Calculations on Ni$_{2}$C [P4$_{2}$/mnm, #136] (with the lattice vectors of Ni$_{2}$N) with PBEsol+DMFT yield an electronic specific-heat coefficient γ of 2.925 mJ/(mol K²).
With PBEsol+DMFT, we obtain for Nb3Te [Pm-3n] an electronic specific-heat coefficient γ of 5.608 mJ/(mol K²).
Calculations on CrRuTe3 [Pmn21] with PET-OMat, harmonic, on a structure that the potential relaxed and DFT didn't yield an ω$_{upper}$/ω$_{lower}$ of the lowest phonon gap (MLIP, 1 if none) of 1, a MLIP zero-point energy E$_{ZPE}$ of 26.1 meV atom⁻¹ and a MLIP vibrational entropy S$_{vib}$ at 298 K of 186.0 J/(mol K).
Calculations on La$_{3}$Sc$_{7}$Ir$_{4}$ [C2/m, #12] with r2SCAN yield a hull distance of 100 meV atom⁻¹, a cohesive energy of 5.52 eV atom⁻¹, an electronic density of states at the Fermi level N(E$_{F}$) of 0.94 per eV per atom, a band value of the electronic specific heat coefficient of 31.1 mJ/(mol K²), a volumetric mass density of 7.67 g/cm³ and a DFT+SOC formation energy of -0.624 eV atom⁻¹.